DFT results

GaN/Al$_{x}$Ga$_{1-x}$N (x = 0.4375) heterojunction, (0001) orientation, at the in-plane lattice constant of GaN
functional: HSE06 + spin-orbit coupling
conduction band step from GaN to Al$_{0.4375}$Ga$_{0.5625}$N: 0.490 eV
theoretical E$_{g}$(GaN): 3.223 eV
theoretical E$_{g}$(Al$_{0.4375}$Ga$_{0.5625}$N): 4.003 eV